Simulation summary

- orthorhombic PbAl2S4 (space group Cccm): r²SCAN elastic constant C44 14.3 GPa, elastic constant C55 20.4 GPa, elastic constant C66 27.7 GPa
- triclinic RuP3 (space group P-1): r²SCAN elastic constant C45 -7.8 GPa, elastic constant C46 4.5 GPa, elastic constant C56 0.7 GPa
- monoclinic barium metasilicate (space group C2/c): r²SCAN elastic constant C11 93.3 GPa, elastic constant C12 42.6 GPa, elastic constant C13 55.5 GPa, elastic constant C22 95.6 GPa, elastic constant C23 57.3 GPa, elastic constant C33 137 GPa
- triclinic Cs2Li2TiO4 (space group P-1): r²SCAN elastic constant C24 -3.2 GPa, elastic constant C25 -0.3 GPa, elastic constant C26 -1.5 GPa, elastic constant C34 6.4 GPa, elastic constant C35 4.2 GPa, elastic constant C36 -2.4 GPa
- V3Mn2Ga2 (space group R-3m): r²SCAN elastic constant C11 254 GPa, elastic constant C12 53.6 GPa, elastic constant C13 42.1 GPa, elastic constant C33 265 GPa, elastic constant C44 71.1 GPa, elastic constant C14 34.3 GPa
- orthorhombic La2Rh2In (space group Immm): r²SCAN elastic constant C11 130 GPa, elastic constant C12 71.3 GPa, elastic constant C13 81.8 GPa, elastic constant C22 147 GPa, elastic constant C23 54.1 GPa, elastic constant C33 122 GPa
- triclinic C14H11ErN2O11 (space group P-1): r2SCAN+rVV10 elastic constant C11 120 GPa, elastic constant C12 17.4 GPa, elastic constant C13 25.9 GPa, elastic constant C22 46.9 GPa, elastic constant C23 16.0 GPa, elastic constant C33 37.1 GPa
- La4NiIn (space group P21/m): r²SCAN elastic constant C11 49.1 GPa, elastic constant C12 18.5 GPa, elastic constant C13 23.4 GPa, elastic constant C22 56.2 GPa, elastic constant C23 19.1 GPa, elastic constant C33 65.1 GPa